{"formula": "tin molybdenum oxide (SnMoO₂)", "sg": "No. 12", "xc": "r²SCAN", "volume of the conventional unit cell [Å³]": 117.2, "number of atoms in the cell": 8}
{"formula": "magnesium nickel oxide (MgNi₄O₈)", "sg": "No. 166", "xc": "r2SCAN+U", "unit cell volume (hexagonal axes) [Å³]": 404.8, "number of formula units Z": 3}